{"compound": "Y3AsO7", "space_group": "Cmcm", "method": "DFT-r2SCAN", "V/N [Å³/atom]": 12.4}
{"compound": "MgBeS2", "space_group": "I-42d", "system": "N on S's site", "method": "r²SCAN with HSE06 band edges", "luminescence band width at 300 K for capture of an electron by the defect with charge 0 [eV]": 0.54}
{"compound": "ZrO2 with a Re3Ti metal gate", "method": "DFT-r2SCAN", "remark": "a learned potential made the glass", "Φ_m,vac (separated metal slab) [eV]": 3.84, "unrelaxed work of adhesion [J m-2]": 3.64}
{"compound": "ScInS3", "space_group": "P21/m", "system": "+1.5% uniaxial strain along [010]", "method": "optB86b-vdW", "calculated bandgap [eV]": 1.70}
{"compound": "CsNa8B21O36", "space_group": "I-4", "system": "fluorine on the oxygen site (FO), site 8g at 0.1 0.79 0.96", "method": "DFT-HSE06", "(+/-) level relative to the valence band maximum [eV]": 4.94, "(+/-) level's depth below the conduction band minimum [eV]": 1.61}
{"compound": "Ca(NH3)2Cl2", "space_group": "Imma", "method": "r²SCAN+rVV10", "N 2p electron count per atom (filled states)": 4.4, "occupied N 2p band center relative to the valence band maximum [eV]": -3.77, "H 1s electron count per atom (filled states)": 0.5, "occupied H 1s band center relative to the valence band maximum [eV]": -5.37, "Cl 3p electron count per atom (filled states)": 5.8, "occupied Cl 3p band center relative to the valence band maximum [eV]": -1.04}
{"compound": "ThTiAsO", "space_group": "P4/nmm", "method": "DFT-r2SCAN", "orbital-resolved DOS at E_F for Th 6d (eV⁻¹ per Th atom)": 0.098, "orbital-resolved DOS at E_F for Th 5f (eV⁻¹ per Th atom)": 0.086, "orbital-resolved DOS at E_F for Ti 3d (eV⁻¹ per Ti atom)": 0.49, "orbital-resolved DOS at E_F for As 4s (eV⁻¹ per As atom)": 0.001, "orbital-resolved DOS at E_F for As 4p (eV⁻¹ per As atom)": 0.032, "orbital-resolved DOS at E_F for O 2p (eV⁻¹ per O atom)": 0.007}
{"compound": "Ca8As3PI4", "space_group": "R-3m", "method": "r²SCAN+rVV10", "E_hull [meV atom⁻¹]": 1, "crystal binding energy relative to isolated atoms [eV atom⁻¹]": 3.92, "volumetric mass density [g/cc]": 3.74, "heat of formation with spin-orbit effects included [eV atom⁻¹]": -1.643}
{"compound": "half-Heusler HfNiSn", "space_group": "F-43m", "system": "self-trapped electron", "method": "DFT-r2SCAN", "remark": "no self-trapped carrier was found", "stabilisation energy of the self-trapped state [eV]": 0.00}
{"compound": "CeCo3B2", "space_group": "P6/mmm", "system": "(0001) surface, ending in 3 Co over CeB2 and, on the other side, ending in CeB2 over 3 Co", "method": "DFT-r2SCAN", "average surface formation energy [J m-2]": 2.28, "directionally averaged mean tensile surface stress f [N/m]": 2.8}
{"compound": "ordered Sc0.125Al0.875N", "space_group": "Cm", "system": "nitrogen vacancy (VN), site 2a at 0.76 0 0.65", "method": "DD-RSH-CAM", "remark": "further charges may be stable", "luminescence band width at 300 K for capture of an electron by the defect with charge +2 [eV]": 0.64}
{"compound": "Y2IrSi2", "space_group": "C2/m", "method": "DFT-r2SCAN", "remark": "metallic, and in good metals electrons carry most of the heat", "K/G": 1.49, "v_l [km s⁻¹]": 5.51, "speed of sound (transverse waves) [km s⁻¹]": 3.28, "average elastic wave velocity v_m [km s⁻¹]": 3.63, "T_Debye [K]": 401, "amorphous limit of the lattice thermal conductivity [W/(m K)]": 0.92}
{"compound": "Ni2Ge on CdS(0001)", "method": "DFT-r2SCAN", "γ_int [J m-2]": 1.04}
{"compound": "Hg3In2S6", "space_group": "R3", "method": "r²SCAN+rVV10", "m_n* parallel to the (001) plane [m₀]": 0.16, "electron effective mass along [001] [m₀]": 0.14}
{"compound": "SnSeTe", "space_group": "Pnma", "method": "DFT-PBEsol", "density of states within about 0.4 eV of the Fermi energy [states/eV per atom]": 0.281}
{"compound": "ordered Mg1.5Zn0.5Pt", "space_group": "Cmmm", "method": "DFT-r2SCAN", "calculated bandgap [eV]": 0.00}
{"compound": "magnesium metasilicate", "space_group": "Imm2", "system": "fluorine on the oxygen site (FO) (site 1 of 4), 1 in 18", "method": "DFT-PBEsol", "ΔE_sub [eV]": 2.72}
{"compound": "Ca8Mg2Zn", "space_group": "C2/m", "method": "DFT-r2SCAN", "bulk resistivity times mean free path along the axis where the product is largest [×10⁻¹⁶ Ω m²]": 21.1}
{"compound": "cubic Pd3Sn(110)/tetragonal ZnSnAs2(110) Schottky contact", "method": "r²SCAN+rVV10 with HSE06 band edges", "remark": "this method failed a lab check: a barrier's change between two metals on one substrate", "electron Schottky barrier [eV]": 0.35, "hole Schottky barrier [eV]": 0.29}
{"compound": "Mn2FeI6", "space_group": "C2/m", "method": "r²SCAN+U+rVV10", "abs(m_spin) on Mn (SOC) [Bohr magnetons]": 4.61, "abs(m_spin) on Fe (SOC) [Bohr magnetons]": 3.65}
{"compound": "CaPd3O6", "space_group": "Cmmm", "method": "DFT-r2SCAN", "calculated bandgap [eV]": 0.28}
{"compound": "Li2CdSn", "space_group": "Fm-3m", "method": "PBEsol + spin-orbit coupling", "dimensionless electron–phonon coupling (EPC) strength λ": 0.68, "relative contribution of the three lowest phonon branches to λ [%]": 64, "superconducting T_c [K]": 1.9, "anisotropic T_c [K]": 2.0, "Tc (McMillan) [K]": 2.2, "Allen-Dynes superconducting critical temperature [K]": 2.3}
{"compound": "n = 2 Ruddlesden–Popper Sr3Ti2O7", "system": "strontium vacancy (VSr), site 4e at 0 0 0.18, in the growth that favours it most", "method": "r²SCAN with HSE06 band edges", "energy of formation for net charge +3 with the electron chemical potential at the VBM [eV]": 2.46, "energy of formation for net charge 0 with the electron chemical potential at the VBM [eV]": 4.25, "energy of formation for net charge -2 with the electron chemical potential at the VBM [eV]": 5.14}
{"compound": "SrAsO3", "space_group": "P1", "method": "DFT-r2SCAN", "electron DOS mass m_de [m₀]": 1.1, "CB effective density of states at 300 K [cm⁻³]": 3e+19, "energy of the next conduction band above the lowest one [eV]": 1.53, "hole mass [m₀]": 5.8, "valence band DOS mass [m₀]": 12, "effective DOS N_v (T = 300 K) [cm⁻³]": 1.1e+21}